Computed values

| compound | space group | theory | remark | B/G | longitudinal wave velocity [km/s] | shear wave velocity [km/s] | average acoustic velocity [km/s] | TD [K] | theoretical minimum κL [W m-1 K-1] |
|---|---|---|---|---|---|---|---|---|---|
| CuPtPdFe | I-4m2 | r2SCAN | metallic, and in good metals electrons carry most of the heat | 2.65 | 4.85 | 2.43 | 2.72 | 340 | 0.95 |
| Y4GeSi3 | Pmm2 | r2SCAN | metallic, and in good metals electrons carry most of the heat | 1.34 | 6.13 | 3.75 | 4.14 | 440 | 0.97 |